r²SCAN+D4 predicts that (HCl)(C<sub>6</sub>HO<sub>2</sub>Cl<sub>3</sub>) (space group #1) has a net magnetic moment of 0.00 μB/atom.

DFT (r2SCAN) gives Y<sub>3</sub>Ca<sub>2</sub>Ge<sub>3</sub> (space group #193) a net magnetic moment of 0.11 μB/atom.

DFT (LDA) gives Na<sub>2</sub>H<sub>5</sub>B (space group #26) a net magnetic moment of 0.00 μB/atom.

hybrid DFT (HSE06) gives NbTaHgO<sub>6</sub> (space group #7) a net magnetic moment of 0.00 μB/atom.

r²SCAN+U predicts that LaFeRhO6 (space group P21/m) has a net magnetic moment of 0.00 μB/atom.

hybrid DFT (HSE06) gives SnBeTl<sub>2</sub>Te<sub>4</sub> (space group #121) a net magnetic moment of 0.00 μB/atom.

DFT (r2SCAN) gives NiLa<sub>2</sub>N<sub>2</sub> (space group #139) a net magnetic moment of 0.00 μB/atom.

hybrid DFT (HSE06) predicts that CsLiWO4 (space group P63) has a net magnetic moment of 0.00 μB/atom.